First-principles data

Calculations on amorphous Ta50Ba25Bi25 oxide with r2SCAN with HSE06's shift (remark: a learned potential made the glass) yield a calculated Tauc gap of 4.17 eV and a refractive index at 633 nm of 2.068.

With r2SCAN with HSE06's shift, we obtain for a-(Si0.5Ti0.5)O2 (remark: a learned potential made the glass) a calculated Tauc gap of 4.524 eV and a refractive index at 633 nm of 1.835.

With r2SCAN with HSE06's shift, we obtain for a-Hf-La-Al-O (cation ratio Hf:La:Al = 61:29:10) (remark: a learned potential made the glass) a calculated Tauc gap of 5.515 eV and a refractive index at 633 nm of 2.035.

Calculations on a-Al-Zn-Si-O (cation ratio Al:Zn:Si = 69:18:13) with r2SCAN with HSE06's shift (remark: a learned potential made the glass) yield a calculated Tauc gap of 4.687 eV and a refractive index at 633 nm of 1.674.